CeRuSi3 (cerium ruthenium silicide) (space group I4mm); r2SCAN meta-GGA; unit cell volume: 173.2 Å³; number of formula units Z: 2
Y8ON3 (space group C222); r2SCAN meta-GGA; unit cell volume: 495.9 Å³; number of atoms in the cell: 24
In4Sn4Bi3Sb (indium tin bismuth antimonide) (space group P-43m); PET-OMat-S (machine-learned potential); unit cell volume: 415.1 Å³; number of formula units Z: 1
rutile TiO2 (space group P42/mnm); TPSS; unit cell volume (Z = 2): 63.66 Å³; volume per atom: 10.61 Å³
Sr-Ag-Ga compound Sr8Ag2Ga (space group Cm); r2SCAN meta-GGA; unit cell volume (Z = 2): 941.8 Å³; volume per atom: 42.81 Å³
Ca2SnSe3 (calcium tin selenide) (space group P-3m1); r2SCAN meta-GGA; unit cell volume (6 atoms): 161.0 Å³; volume per atom: 26.83 Å³
Rb2Cd2PAs (space group P3m1); PET-MAD-S 1.6 (machine-learned potential); unit cell volume: 203.6 Å³; number of formula units Z: 1
Al6N3As2Sb (space group Cm); PET-MAD-S 1.6 (machine-learned potential); unit cell volume (Z = 2): 392.7 Å³
Ta-Ru-Rh-Ni compound TaRuRhNi (space group Pmmm); GGA-PBEsol; unit cell volume: 54.08 Å³; number of atoms in the cell: 4; volume per atom: 13.52 Å³
ScZr3Fe3RuSn4 (space group Pm); r2SCAN meta-GGA; unit cell volume: 232.0 Å³; number of atoms in the cell: 12
Ag12Re4O16Te3Se (space group R3); r2SCAN meta-GGA; unit cell volume (hexagonal axes): 2211 Å³; number of formula units Z: 3
In2GaAlO6 (indium gallium aluminum oxide) (space group Cm); GGA-PBEsol; unit cell volume: 233.1 Å³; number of atoms in the cell: 20; volume per atom: 11.65 Å³
Sc-Au-Sn compound Sc2AuSn (space group I4/mmm); r2SCAN meta-GGA; unit cell volume (8 atoms): 164.5 Å³
Sc4Nb2Al3C3 (space group C2/c); r2SCAN meta-GGA; unit cell volume: 785.8 Å³; number of formula units Z: 4; volume per atom: 16.37 Å³
Cd3Se2Te (space group C2); GGA-PBEsol; unit cell volume: 321.3 Å³; number of formula units Z: 2
Hf2Si3C5 (space group I-4m2); r2SCAN meta-GGA; unit cell volume: 248.6 Å³; number of atoms in the cell: 20